SnGeSe4 (P-42c), at 300 K by r2SCAN+rVV10 -> frequency ω at which the normalized cumulative κ_L of 100 nm grains reaches 50% 35 cm-1, frequency ω at which the normalized cumulative κ_L of 100 nm grains reaches 90% 91 cm-1
CoNb8Si2Te8 (C2) by r2SCAN+rVV10 (remark: the magnetic order is undecided) -> net magnetization 0.1 μB/atom
Ba2Sr3GaAl5 (P-6m2) by r²SCAN -> partial DOS of Ba 5d states at E_F per eV and Ba atom 0.52, partial DOS of Sr 4d states at E_F per eV and Sr atom 0.51, partial DOS of Ga 4s states at E_F per eV and Ga atom 0.010, partial DOS of Ga 4p states at E_F per eV and Ga atom 2.01, partial DOS of Al 3p states at E_F per eV and Al atom 0.36
Mg4Ir2Au (I4/mmm) by r²SCAN (remark: metallic, and in good metals electrons carry most of the heat) -> ratio of bulk modulus to shear modulus 2.62, compressional wave velocity 4.19 km s⁻¹, v_t 2.10 km s⁻¹, mean sound speed 2.36 km s⁻¹, T_Debye 271 K, minimal lattice thermal conductivity (k_min) 0.69 W/m-K
Na2CuGaF6 (C2/m) by SevenNet-l3i5 (machine-learned potential) -> average volume per atom 15 Å^3/atom
TaNbC2 (R3m), (11-20) face, 9.3 Å film by r2SCAN+SOC (remark: doubtful: it includes the strain energy of another functional's geometry) -> surface energy γ 3.5 J/m2
C8H4O4Sn (C2) by r2SCAN+rVV10 -> ∂E_g/∂p -93.4 meV/GPa, computed band-gap deformation potential dE_g/d ln V 1.45 eV, computed volume deformation potential of the minimum direct band gap 1.50 eV, bulk modulus B 15.5 GPa
Zr10Ge7 (P-31m) by r²SCAN -> D(E_F) 0.46 per eV per atom
YScO2Se (P2_1/m), Zr_{Y}, in the growth that favours it most by r2SCAN with HSE06 band edges (remark: further charges may be stable) -> formation energy at the VBM for charge state +1 -1.86 eV, formation energy at the VBM for charge state 0 0.71 eV, formation energy at the VBM for charge state -1 4.19 eV
BaSnF6 (Fm-3m), +1.6% biaxial strain in the (001) plane, other dimensions held by SCAN -> computed band gap E_g 6.6 eV
Ge0.875Si0.125/Sn0.125Si0.875 interface, (001) orientation, at the in-plane lattice constant of Si0.375Ge0.625 by HSE06 + SOC -> conduction band offset E_c(second layer) − E_c(first layer) -0.433 eV, valence band offset E_v(first layer) − E_v(second layer) 0.428 eV, computed E_g(first layer) 0.834 eV, computed E_g(second layer) 0.830 eV
BaZnSnF6 (P3) by r²SCAN -> formation energy per atom -3.0 eV per atom
Ni2InS3 (Pc) by r²SCAN -> net magnetization 0.0 μB/atom
Ba3Pa2As2O5 (I4/mmm) by r²SCAN -> As 4s electron count per atom (filled states) 1.7, barycentre of the filled part of the As 4s band referenced to the valence band edge E_v -9.15 eV, As 4p electron count per atom (filled states) 4.4, barycentre of the filled part of the As 4p band referenced to the valence band edge E_v -1.16 eV, O 2p electron count per atom (filled states) 4.7, barycentre of the filled part of the O 2p band referenced to the valence band edge E_v -4.57 eV
La2PuS5 (Pnma) by r²SCAN -> principal component of the electric field gradient at the lanthanum site 7.77 ×10²¹ V/m², η of the EFG at La 0.09, unsigned quadrupole coupling constant (QCC) of La 38.7 MHz, max. NQR freq. (La) 8.28 MHz
Hf3Ru2Cu (P4/mmm) by SOGGA -> electronic DOS in a window of about ±0.2 eV centered on the Fermi energy 0.509 states/eV per atom